Calculated properties

Ti2V2Mo3 (space group R-3m)
functional: DFT (r2SCAN)
unscreened plasma energy of free electrons: 4.64 eV
least unscreened plasma energy over polarisations: 4.47 eV
lowest plasmon: 10.51 eV
sunlight absorbed by an opaque piece: 37 %
daylight through a 10 nm film: 18 %
width of hyperbolic range: 0.00 eV

HfTa2Fe3 (space group P4/mmm)
functional: DFT (r2SCAN)
unscreened plasma energy of free electrons: 3.89 eV
least unscreened plasma energy over polarisations: 2.92 eV
lowest plasmon: 20.42 eV
sunlight absorbed by an opaque piece: 42 %
daylight through a 10 nm film: 19 %
width of hyperbolic range: 0.00 eV

TaFeRu2 (space group P4/mmm)
functional: DFT (r2SCAN)
unscreened plasma energy of free electrons: 3.78 eV
least unscreened plasma energy over polarisations: 2.56 eV
lowest plasmon: 14.97 eV
sunlight absorbed by an opaque piece: 42 %
daylight through a 10 nm film: 11 %
width of hyperbolic range: 0.00 eV

La2Rh4SnGe3 (space group P-4m2)
functional: DFT (r2SCAN)
unscreened plasma energy of free electrons: 3.99 eV
least unscreened plasma energy over polarisations: 2.59 eV
lowest plasmon: 14.61 eV
plasmonic quality −ε1/ε2 at 633 nm: 0.06
sunlight absorbed by an opaque piece: 43 %
daylight through a 10 nm film: 33 %

MnAuSn (space group F-43m)
functional: DFT (r2SCAN)
unscreened plasma energy of free electrons: 5.86 eV
lowest plasmon: 12.76 eV
sunlight absorbed by an opaque piece: 44 %
daylight through a 10 nm film: 36 %
mean interband ε2 from 800 to 2500 nm: 14

SrCaNi4Sn2 (space group P-6m2)
functional: DFT (r2SCAN)
unscreened plasma energy of free electrons: 5.11 eV
least unscreened plasma energy over polarisations: 2.22 eV
lowest plasmon: 12.08 eV
plasmonic quality −ε1/ε2 at 633 nm: 0.05
sunlight absorbed by an opaque piece: 44 %
daylight through a 10 nm film: 37 %

MgNi2Al2 (space group P4/mbm)
functional: DFT (r2SCAN)
unscreened plasma energy of free electrons: 4.87 eV
least unscreened plasma energy over polarisations: 4.79 eV
lowest plasmon: 16.10 eV
plasmonic quality −ε1/ε2 at 633 nm: 0.13
sunlight absorbed by an opaque piece: 40 %
daylight through a 10 nm film: 24 %

Ni5GaAl4 (space group P4/mmm)
functional: DFT (r2SCAN)
unscreened plasma energy of free electrons: 7.05 eV
least unscreened plasma energy over polarisations: 6.82 eV
sunlight absorbed by an opaque piece: 37 %
daylight through a 10 nm film: 41 %
mean interband ε2 from 800 to 2500 nm: 3.1

La6GaSn (space group P4/mmm)
functional: DFT (r2SCAN)
unscreened plasma energy of free electrons: 3.74 eV
lowest plasmon: 9.98 eV
plasmonic quality −ε1/ε2 at 633 nm: 0.38
sunlight absorbed by an opaque piece: 35 %
daylight through a 10 nm film: 21 %
width of hyperbolic range: 0.00 eV

BaAl2Si2 (space group I4/mmm)
functional: DFT (r2SCAN)
unscreened plasma energy of free electrons: 6.36 eV
least unscreened plasma energy over polarisations: 2.07 eV
lowest plasmon: 12.54 eV
sunlight absorbed by an opaque piece: 38 %
daylight through a 10 nm film: 22 %
width of hyperbolic range: 0.83 eV

YHfAs2 (space group R-3m)
functional: DFT (r2SCAN)
unscreened plasma energy of free electrons: 4.93 eV
least unscreened plasma energy over polarisations: 4.76 eV
lowest plasmon: 17.94 eV
sunlight absorbed by an opaque piece: 55 %
daylight through a 10 nm film: 43 %
width of hyperbolic range: 0.00 eV

Sr2PdCuIn4 (space group Amm2)
functional: DFT (r2SCAN)
unscreened plasma energy of free electrons: 4.21 eV
least unscreened plasma energy over polarisations: 3.79 eV
lowest plasmon: 11.22 eV
plasmonic quality −ε1/ε2 at 633 nm: 0.09
sunlight absorbed by an opaque piece: 39 %
daylight through a 10 nm film: 26 %